Simulation summary

Formula; Space group; System; Method; Result
Ti5AgIn4; P4/mmm; -; DFT-LDA; mean density of states in a window of roughly ±0.2 eV centred on E_F 0.917 states/eV per atom
NiCuSb2; P-3m1; (10-10) surface, 14.0 Å film; r2SCAN meta-GGA; mean density of states in a window of roughly ±0.2 eV centred on E_F 0.385 states/eV per atom
W2CoCuAl4; R-3m; on the lattice of Ti2CoCuAl4; r2SCAN meta-GGA; mean density of states in a window of roughly ±0.2 eV centred on E_F 0.653 states/eV per atom
V3W2Al; P4/mmm; -; HSE06 hybrid DFT; mean density of states in a window of roughly ±0.2 eV centred on E_F 0.479 states/eV per atom
NbWC; P4/nmm; -; HISS; mean density of states in a window of roughly ±0.2 eV centred on E_F 0.402 states/eV per atom
CuNi2Co3; P4/mmm; on the lattice of PtNi2Co3; vdW-DF-cx; "mean density of states in a window of roughly ±0.2 eV centred on E_F 1.327 states/eV per atom; DOS spin polarization near E_F -76.79 %; largest on-site spin moment 1.742 Bohr magnetons"
LaGdNi4Ga2; P-6m2; -; r2SCAN meta-GGA; "mean density of states in a window of roughly ±0.2 eV centred on E_F 0.591 states/eV per atom; DOS spin polarization near E_F 2.55 %; largest on-site spin moment 6.831 Bohr magnetons"
Ti2Ta2N3; I4/mmm; -; vdW-DF-cx; mean density of states in a window of roughly ±0.2 eV centred on E_F 0.503 states/eV per atom